First-principles data

crystal & symmetry & system & functional & H$_{liquid}$ − H$_{crystal}$ at T = 1100 K (AIMD) [kJ/mol] & (V$_{liq}$ − V$_{cryst}$)/V$_{cryst}$ at T = 1100 K from ab initio MD [%] & liquid density at 1100 K from ab initio molecular dynamics [g/cm³] & AIMD mean self-diffusion coefficient of the liquid at 1100 K [10⁻⁵ cm²/s] & electronic density of states at the Fermi level of the liquid at 1100 K from ab initio molecular dynamics [per eV and atom] & volume of the crystal at 1100 K from ab initio molecular dynamics [Å^3/atom] \\
\hline
orthorhombic LaNi & Cmcm, orthorhombic & temperature: 1100, phases: both & r²SCAN & 19.4 & 1.9 & 6.72 & 1.9 & 0.87 & 23.97 \\